Calculated properties

Compound; Space group; Functional; Result
ordered Mg0.25Zn1.75Ga3; R-3; r²SCAN; "mean atoms-in-molecules (AIM) charge on Mg 1.55 e; mean atoms-in-molecules (AIM) charge on Zn -0.03 e; mean atoms-in-molecules (AIM) charge on Ga -0.11 e"
Al2Sr2Ge3; C2/m; r²SCAN; "mean atoms-in-molecules (AIM) charge on Sr 1.38 e; mean atoms-in-molecules (AIM) charge on Al 1.59 e; mean atoms-in-molecules (AIM) charge on Ge -1.98 e"
VF4; Cmmm; r2SCAN+U+rVV10; "mean atoms-in-molecules (AIM) charge on V 2.41 e; mean atoms-in-molecules (AIM) charge on F -0.60 e"
Ga4Ir2ScY; Amm2; r²SCAN; "mean atoms-in-molecules (AIM) charge on Y 1.73 e; mean atoms-in-molecules (AIM) charge on Sc 1.63 e; mean atoms-in-molecules (AIM) charge on Ir -1.73 e; mean atoms-in-molecules (AIM) charge on Ga 0.02 e"